Computed values

r2SCAN+rVV10 gives KCd2SbBr8 (P2/m, no. 10) a cell volume of 377.3 Å³ and a number of formula units Z of 1.
GGA-PBEsol predicts that wurtzite ZnSe has a unit cell volume of 89.69 Å³ and a number of formula units Z of 2.
PET-OMat-S (machine-learned potential) predicts that Ru4GeSi (P4/mmm, no. 123) has a unit cell volume of 92.48 Å³ and a number of atoms in the cell of 6.
r2SCAN+rVV10 gives AlSe (C2/m, no. 12) a unit cell volume of 605.3 Å³, a number of atoms in the cell of 24 and a volume per atom of 25.22 Å³.